Task: estimate the PET-OMat-S (machine-learned potential) result for Mg6SSe5 (space group P3m1).
Answer: unit cell volume (12 atoms) 315.3 Å³

Q: What does MACE-MPA-0 (machine-learned potential) give for Au6Sn2BiSb3 (space group Amm2)?
A: The volume of the unit cell (Z = 2) is 587.0 Å³.

Q: What does vdW-DF-cx give for GaB3N3As (space group P3m1)?
A: The unit cell volume is 74.25 Å³, the number of atoms in the cell is 8 and the volume per atom is 9.281 Å³.

Q: What does r²SCAN give for Sc12Ni6Si (space group Im-3)?
A: The cell volume is 713.3 Å³ and the number of formula units Z is 2.